Simulation summary

formula & symmetry & theory & remark & mixing energy relative to Ag$_{5}$Cu and Li$_{5}$Cu in the Amm2 structure [meV/atom] \\
\hline
CuAg$_{4}$Li & Amm2 & PBEsol & doubtful: the cell and its end members may not have kept one structure & -67.77 \\